| Formula | Space group | Case | Method | Remark | Result |
|---|---|---|---|---|---|
| FrPaCl6 | R-3m | - | r2SCAN+rVV10 shifted to the HSE06 gap | - | onset of direct absorption at 1 per μm 4.47 eV; theoretical onset above band gap 0.29 eV; onset of direct absorption at 10 per μm 4.53 eV; direct absorption at 589 nm 0.00 per μm; efficiency of an ideal solar cell 0.5 μm thick by direct absorption 0.0 % |
| GdN4NbSi | Pnma | - | r2SCAN meta-GGA | - | density 5.89 g/cm³; energy above competing phases 151 meV/atom; cohesive energy 6.18 eV/atom |
| Br3Gd5O10Se2 | C2/m | at 300 K | r2SCAN meta-GGA | - | cubic forces at classical thermal displacements percent of harmonic 15; four phonon percent of heat carrying phonons scattering 27; tunnelling percent of conductivity 37 |
| BiN4U3 | P4/mmm | - | r2SCAN meta-GGA | - | interband ε2 (3 eV) 12; interband ε2 (5 eV) 7.4 |
| Cd5OS4 | I-4m2 | F on S's site, site 4f at 0 0.5 0.66 | r2SCAN with HSE06 band edges | - | transition level above valence band (+1/0) 1.72 eV; transition level below conduction band (+1/0) 0.02 eV |
| GaLi5O4 | P2/m | - | MS-PBEl | doubtful | hole mass (harmonic mean over directions) 1.504 m_e |
| CaRhIr | Imma | - | r2SCAN meta-GGA | - | bulk modulus 159 GPa |
| Sr2MnNbO6 | I4/m | - | r2SCAN+U | - | theoretical band gap with spin-orbit coupling 0.82 eV |
| Cu3Sn | P63/mmc | Fe incorporated on the Sn sublattice, 1 in 6 | r2SCAN meta-GGA | - | lattice constant a 5.412 Å; lattice constant c 4.310 Å; mean distance from the doped site to its 12 nearest neighbours 2.625 Å; change in volume per atom -2.731 % |
| Rh2Sn2Sr | P4/nmm | - | r2SCAN meta-GGA | - | plasma frequency 3.64 eV; rms Fermi velocity 4.85 ×10⁵ m/s; resistivity times mean free path 19.0 ×10⁻¹⁶ Ω m²; lowest plasma frequency 2.35 eV; highest plasma frequency 4.14 eV; resistivity times mean free path along best axis 14.6 ×10⁻¹⁶ Ω m² |
| Co2Ir3Mo | C2/m | - | DFT (PBEsol) | - | longitudinal speed of sound in a polycrystal 5.663 km/s; transverse speed of sound in a polycrystal 3.170 km/s; elastic Debye temperature 445.6 K |
| Al6ScZr7 | P-6m2 | (11-24) facet | r2SCAN meta-GGA | - | surface energy 1.96 J/m2 |
| AgCd2GaSe4 | I-42m | electrons | PBEsol on HSE06 bands | - | density of states mass of all valleys at 300 K 0.12 m_e; effective density of states at 300 K 0.10 ×10¹⁹ per cm³; modelled Seebeck coefficient at 1e18 per cm3 at 300 K -210 μV/K; modelled highest power factor at 300 K 7.8 μW/(cm K²); electronic permittivity 6.70; static permittivity 10.0 |
| MgPd5Si2 | Immm | - | r2SCAN meta-GGA | - | states at the Fermi level per eV per atom of its element (Pd 4d) 0.20; states at the Fermi level per eV per atom of its element (Si 3p) 0.41 |
| AlN6Sc2Y3 | P4/mmm | - | HSE06 hybrid DFT | - | volume 12.7 Å³/atom |
| MnNTi2 | P63/mmc | - | r2SCAN meta-GGA | - | density 5.22 g/cm³; energy above competing phases 58 meV/atom; cohesive energy 5.38 eV/atom; states at Fermi level 0.45 per eV per atom |
| Mg3Ta2Mo2Si2N10 | P-3m1 | - | r2SCAN meta-GGA | - | density 7.03 g/cm³; cohesive energy 5.86 eV/atom; states at Fermi level 0.05 per eV per atom |
| BeGa2I4 | Cm | - | HSE06 hybrid DFT | - | theoretical least direct gap 3.23 eV; theoretical band gap with spin-orbit coupling 2.70 eV; theoretical least direct gap with spin-orbit coupling 3.00 eV |
| Br3Ca3Sb | Pm-3m | - | DFT (PBEsol) | - | lowest optical phonon at the zone centre (negative if imaginary) 42.26 cm⁻¹; mean electronic relative permittivity 5.404; long-wavelength refractive index (mean over directions) 2.325; birefringence (extraordinary less ordinary index) 0.000 |
| Al2BCaFe2 | P4/mmm | - | r2SCAN meta-GGA | - | energy of formation -0.18 eV/atom |
| SmMg2Cu9 | P63/mmc | - | r2SCAN meta-GGA | - | mean Bader charge (Sm) 1.53 e; mean Bader charge (Mg) 1.55 e; mean Bader charge (Cu) -0.51 e |
| Ag2CaF8Zn | P-1 | at 300 K | r2SCAN meta-GGA | - | lattice thermal conductivity (a) 1.6 W/(m K); lattice thermal conductivity (b) 1.6 W/(m K); lattice thermal conductivity (c) 1.6 W/(m K) |
| Ni2PdSi4 | R-3m | - | r2SCAN meta-GGA | - | electrons per atom (filled shells, Ni 3d) 8.9; band centre from the Fermi level (filled shells, Ni 3d) -3.26 eV; electrons per atom (filled shells, Pd 4d) 9.2; band centre from the Fermi level (filled shells, Pd 4d) -3.65 eV; electrons per atom (filled shells, Si 3p) 2.8; band centre from the Fermi level (filled shells, Si 3p) -4.44 eV |
| AuCu2Ni | R3m | - | r2SCAN meta-GGA | doubtful | net moment 0.14 μB/atom |